Calculations on rhombohedral aluminum fluoride with at 0 K, the Pockels tensor yield a largest linear electro-optic coefficient at constant strain of 0.00 pm/V, a maximum clamped EO figure of merit n³r/ε$_{r}$ (ε$_{r}$ in the field direction) of 0.00 pm/V and a constant-strain EO figure of merit n³r in the most favorable direction of 0.0 pm/V. Calculations on NaLaSn$_{2}$(P$_{2}$S$_{6}$)$_{2}$ in P1 with at 0 K, r2SCAN yield a largest linear electro-optic coefficient at constant strain of 23.58 pm/V, a constant-strain EO figure of merit n³r in the most favorable direction of 364.2 pm/V and a maximum clamped EO figure of merit n³r/ε$_{r}$ (ε$_{r}$ in the field direction) of 14.08 pm/V. With at 0 K, r2SCAN, we obtain for rhombohedral KNbO3 in R3m a largest linear electro-optic coefficient at constant strain of 40.38 pm/V, a maximum clamped EO figure of merit n³r/ε$_{r}$ (ε$_{r}$ in the field direction) of 14.57 pm/V and a constant-strain EO figure of merit n³r in the most favorable direction of 426.0 pm/V.